Calculated properties

At the PBEsol level, BaMoO4 (space group I41/amd) shows a unit cell volume (24 atoms) of 449.1 Å³. According to r2SCAN+rVV10, BaMg2As2 (space group I4/mmm) has a unit cell volume of 255.2 Å³ and a number of atoms in the cell of 10. At the r²SCAN level, Hf2MnAu (space group P4/mmm) shows a unit cell volume (Z = 1) of 74.04 Å³. At the GFN1-xTB (tight binding) level, Al4As3Sb (space group P-4m2) shows a unit cell volume (8 atoms) of 180.4 Å³ and a volume per atom of 22.55 Å³. According to r²SCAN, L12 YAl3 (space group Pm-3m) has a unit cell volume of 76.49 Å³, a number of formula units Z of 1 and a volume per atom of 19.12 Å³. According to MACE-MPA-0 (machine-learned potential), CoFe2O4 (space group Fd-3m) has a unit cell volume (56 atoms) of 635.9 Å³ and a volume per atom of 11.36 Å³. At the r²SCAN level, TiMo2C2 (space group Cmcm) shows a unit cell volume of 224.8 Å³ and a number of atoms in the cell of 20. According to r²SCAN, SrMgF4 (space group P21) has a unit cell volume (72 atoms) of 951.1 Å³. According to PET-OMAD-S (machine-learned potential), Y2Hf2N3 (space group C2/m) has a unit cell volume (Z = 2) of 207.3 Å³. According to r²SCAN, Sc2TiO5 (space group Cmc21) has a unit cell volume (32 atoms) of 399.4 Å³ and a volume per atom of 12.48 Å³. According to r²SCAN, YMo3B7 (space group Pnma) has a unit cell volume of 438.7 Å³ and a number of formula units Z of 4. At the r2SCAN+U level, BaDyFe4O7 (space group P21) shows a unit cell volume (Z = 2) of 361.4 Å³ and a volume per atom of 13.90 Å³. According to r²SCAN, ScMnCu4Al2 (space group P4/mmm) has a unit cell volume (Z = 1) of 110.6 Å³ and a volume per atom of 13.83 Å³. At the LDA level, Ca2PdAu3In2 (space group P3m1) shows a unit cell volume (8 atoms) of 165.3 Å³. At the PBEsol level, Ca2Pd6Sb3 (space group P-62m) shows a unit cell volume (Z = 1) of 223.3 Å³. According to r²SCAN, CoPt2Cu3 (space group Pmmm) has a unit cell volume of 77.07 Å³ and a number of atoms in the cell of 6. At the PET-MAD-S 1.6 (machine-learned potential) level, Li5CuCl6 (space group C2/m) shows a unit cell volume (Z = 2) of 403.4 Å³. According to r2SCAN+U, Fe2AsO6 (space group Pmn21) has a unit cell volume (Z = 2) of 188.1 Å³. According to r2SCAN+rVV10, Cu3SI (space group Pnma) has a unit cell volume (Z = 4) of 385.0 Å³ and a volume per atom of 19.25 Å³. According to SevenNet-0 (machine-learned potential), Au3Cu2 (space group Immm) (remark: doubtful: it relaxed to a cell whose proportions differ from the given one's by over 8%) has a unit cell volume of 157.2 Å³ and a number of atoms in the cell of 10. According to r²SCAN, TlScO2 (space group Ima2) has a unit cell volume (16 atoms) of 288.8 Å³. According to r²SCAN, LuAuIn (space group P-62m) has a unit cell volume (Z = 3) of 195.4 Å³. At the r2SCANh level, Ra2CdWO6 (space group Fm-3m) shows a unit cell volume of 600.8 Å³ and a number of formula units Z of 4. At the r²SCAN level, AgCuHgGeSe4 (space group Aem2) shows a unit cell volume of 802.6 Å³ and a number of atoms in the cell of 32.